DFT results

formula, symmetry, method, result
Fe₂In₂Th₄GePO₁₀, P4mm, r2SCANh, atomic volume 16 Å³ per atom
Ti₃VIr₂, P3̄m1, r2SCAN, magnitude of the V spin magnetic moment with spin-orbit coupling 1.23 μ_B; total spin moment (SOC included) 0.98 μB per formula unit